First-principles data

A native Hf interstitial (Hf<sub>i</sub>) in orthorhombic Hf<sub>3</sub>O<sub>3</sub>N<sub>2</sub> (Cmcm) was studied in HSE06 (remark: further charges may be stable), where its charge-state transition level (+4/+3) referenced to the VBM equals 2.75 eV, its charge-state transition level (+4/+3) under the CBM equals 1.82 eV, its charge-state transition level (+3/+2) referenced to the VBM equals 3.00 eV, its charge-state transition level (+3/+2) under the CBM equals 1.57 eV, its charge-state transition level (+2/+1) referenced to the VBM equals 3.17 eV and its charge-state transition level (+2/+1) under the CBM equals 1.41 eV.

The vacancy-Mg pair (Va<sub>Zn</sub>–Mg<sub>Zn</sub>) in wurtzite ZnO (P6<sub>3</sub>mc) was studied in PBE0, where its charge-state transition level (+1/0) referenced to the VBM equals 0.71 eV, its charge-state transition level (0/-1) referenced to the VBM equals 1.10 eV and its charge-state transition level (-1/-2) referenced to the VBM equals 1.46 eV.

Within HSE06, Ag-site Sr (Sr<sub>Ag</sub>) in tetragonal AgCd<sub>2</sub>GaS<sub>4</sub> (I-42m) is found to have a charge-state transition level (+1/0) referenced to the VBM of 2.07 eV and a charge-state transition level (+1/0) under the CBM of 0.03 eV.

A Tb_{i} center in M-terbium tantalate was studied in HSE06 (remark: 4f levels left out), where its charge-state transition level (+3/+2) referenced to the VBM equals 3.77 eV, its charge-state transition level (+3/+2) under the CBM equals 1.94 eV, its charge-state transition level (+2/+1) referenced to the VBM equals 4.12 eV, its charge-state transition level (+2/+1) under the CBM equals 1.58 eV, its charge-state transition level (+1/0) referenced to the VBM equals 4.70 eV and its charge-state transition level (+1/0) under the CBM equals 1.01 eV.